Calculated properties

Within r²SCAN, Ge₃Mo₄Sn (Amm2, #38) (P = 1 GPa) is found to have a theoretical bandgap of 0.00 eV.
IrGeP (Pmn21) (at 600 K) was studied in r²SCAN, where its a-axis lattice thermal conductivity of a single 100 nm grain equals 9.2 W m-1 K-1, its lattice thermal conductivity κL of an individual 100 nm crystallite along the b axis equals 7.2 W m-1 K-1 and its κL along c in a single 100 nm grain equals 8.3 W m-1 K-1.
Within r²SCAN+U shifted to the HSE06 gap, FrCuVF6 (Imma) is found to have a refractive index along the a axis at 589 nm of 1.69, a n (E ∥ b, λ = 589 nm) of 1.59 and a RI at 589 nm (along c) of 1.69.
Within r²SCAN+rVV10, CsHTe (Amm2, #38) is found to have a B0 of 13 GPa.
Within HSE06, the point defect V_Ti in rutile (O₂Ti) (remark: sensitive to the host's soft mode; the host may rearrange around v_Ti(0)) is found to have a transition level ε(0/4−) measured from the VBM of 1.07 eV and a transition level ε(0/4−) measured down from the CBM of 2.31 eV.
BaGaF5 (P212121) was studied in r²SCAN+rVV10, where its modulus of rigidity (G) equals 29 GPa and its Young's modulus (Y) equals 74 GPa.
HfMgO₄Zn (Cm, #8) was studied in PBEsol, where its average volume per atom equals 12.9 Å³/atom.
Al on Sn's site in La3Ga5SnO14 (P321) (in the growth that favours it most) was studied in r²SCAN with HSE06 band edges (remark: further charges may be stable; By its imaginary polar vibration the perfect crystal would distort at 0 K, and these numbers are for the undistorted form), where its charge-state -1 formation energy (EF at the VB maximum) equals 3.09 eV.